Computed values

r²SCAN gives Y3Ru2Ga4 in C2/m, #12 an Y 4d partial density of states at the Fermi level per eV per Y atom of 0.48, a Ru 4d partial density of states at the Fermi level per eV per Ru atom of 0.49, a Ga 4s partial density of states at the Fermi level per eV per Ga atom of 0.024 and a Ga 4p partial density of states at the Fermi level per eV per Ga atom of 0.29.
r²SCAN+U shifted to the HSE06 gap predicts that KFePdF6 in P312 has a static refractive index n(0) of 1.51, an electronic part of the relative permittivity (εel) of 2.29, a n at 589 nm of 1.53, a zero-frequency electronic birefringence Δn(0) of 0.063, an optical anisotropy Δn (589 nm) of 0.073 and an Abbe number Vd of 33.